Calculated properties

cubic tribarium silicate (Ba3SiO5) (space group Pa-3) by r²SCAN0 → computed minimum direct energy gap 5.66 eV, computed fundamental gap including spin–orbit effects 5.61 eV, D_calc 5.57 g/cc, formation energy ΔE_cp relative to the most competing phases 63 meV per atom
Fe3VO6 (space group Pna21) by DFT-HSE06 → computed minimum direct energy gap 1.66 eV
rhombohedral Cs2CeW3O12 (space group R-3m) by DFT-HSE06 → computed minimum direct energy gap 3.31 eV, computed fundamental gap including spin–orbit effects 3.23 eV, computed minimum direct band gap with spin-orbit coupling 3.23 eV
HgWI6 (space group P-1) by HSE06+D3 → computed minimum direct energy gap 0.83 eV, D_calc 6.96 g/cc
rhombohedral trifluorosulfonium tetrafluoroborate ((SF3)(BF4)) (space group R3m) by DFT-HSE06 → computed minimum direct energy gap 7.89 eV
monoclinic TlV4O8 (space group Cm) by DFT-HSE06 → computed minimum direct energy gap 1.45 eV, computed fundamental gap including spin–orbit effects 1.42 eV
C2H7N3S (space group P21/c) by DFT-HSE06 → computed minimum direct energy gap 5.00 eV, computed fundamental gap including spin–orbit effects 4.96 eV
monoclinic AgZnF4 (space group P2_1/c) by DFT-HSE06 → computed minimum direct energy gap 2.78 eV
La2Pd2O5 (space group P42/m) by DFT-HSE06 → computed minimum direct energy gap 2.97 eV, computed fundamental gap including spin–orbit effects 2.85 eV
Sc2Sn3TeO12 (space group Cmm2) by DFT-HSE06 → computed minimum direct energy gap 3.39 eV
scheelite-type samarium orthovanadate by DFT-HSE06 (remark: 4f levels left out) → computed minimum direct energy gap 4.55 eV
orthorhombic Zr2N2Te (space group Immm) by DFT-r2SCAN → computed minimum direct energy gap 0.87 eV, computed fundamental gap including spin–orbit effects 0.69 eV
triclinic FrCuCl6 (space group P-1) by DFT-HSE06 → computed minimum direct energy gap 1.96 eV, computed fundamental gap including spin–orbit effects 1.78 eV, computed minimum direct band gap with spin-orbit coupling 1.95 eV
Li3V5O8 (space group R-3m) by DFT-HSE06 → computed minimum direct energy gap 1.41 eV, D_calc 4.57 g/cc, formation energy ΔE_cp relative to the most competing phases 3 meV per atom
VN3S2Br2 (space group P-1) by DFT-HSE06 → computed minimum direct energy gap 1.63 eV, computed fundamental gap including spin–orbit effects 1.56 eV
alpha-strontium metatantalate, structure from r2SCAN relaxation by G0W0 from PBE → computed minimum direct energy gap 5.08 eV [observed: band gap = 4.4 eV (orthorhombic)]
monoclinic YInS2 (space group C2/m) by DFT-HSE06 → computed minimum direct energy gap 1.36 eV
tetragonal Cs2RbH3 (space group I4/mmm) by DFT-HSE06 → computed minimum direct energy gap 3.36 eV, computed fundamental gap including spin–orbit effects 3.36 eV
tetragonal AgCdRhF6 (space group P4_2nm) by DFT-HSE06 → computed minimum direct energy gap 3.34 eV, computed fundamental gap including spin–orbit effects 3.27 eV
orthorhombic Ba3P2O (space group Pbam) by DFT-HSE06 → computed minimum direct energy gap 1.05 eV, computed fundamental gap including spin–orbit effects 1.05 eV
monoclinic La2N2S (space group C2/c) by DFT-HSE06 → computed minimum direct energy gap 1.37 eV, computed fundamental gap including spin–orbit effects 1.26 eV
orthorhombic ordered Rb0.5K0.5PbCl3 (space group Amm2) by DFT-HSE06 → computed minimum direct energy gap 3.29 eV, computed fundamental gap including spin–orbit effects 2.22 eV, computed minimum direct band gap with spin-orbit coupling 2.24 eV
monoclinic Ba3V4O13 (space group C2/c) by r²SCAN0 → computed minimum direct energy gap 5.84 eV
rhombohedral Cs8Ga11Cl (space group R-3c) by DFT-HSE06 → computed minimum direct energy gap 1.36 eV, computed fundamental gap including spin–orbit effects 1.25 eV
monoclinic ZnMnF4 (space group P2_1/c) by r²SCAN+U → computed minimum direct energy gap 3.26 eV
orthorhombic Ba2Y(CO3)2F3 (space group Pbcn) by DFT-r2SCAN → computed minimum direct energy gap 6.09 eV
orthorhombic caesium lead bromide (space group Pnma), geometry from r2SCAN plus rVV10 nonlocal correlation by CAM-B3LYP → computed minimum direct energy gap 5.10 eV
monoclinic CaCSbF (space group C2/m) by DFT-r2SCAN → computed minimum direct energy gap 2.19 eV
tetragonal LaAcNpN4 (space group I4mm) by DFT-HSE06 → computed minimum direct energy gap 2.03 eV
triclinic ZnSnSiO5 (space group P-1) by r²SCAN+rVV10 → computed minimum direct energy gap 0.73 eV
C18H26Lu2N2O20 (space group P-1) by DFT-HSE06 → computed minimum direct energy gap 4.83 eV, computed fundamental gap including spin–orbit effects 4.71 eV
rhombohedral Pb4Sn3WO13 (space group R3m) by DFT-HSE06 → computed minimum direct energy gap 2.96 eV, computed fundamental gap including spin–orbit effects 2.17 eV, computed minimum direct band gap with spin-orbit coupling 2.83 eV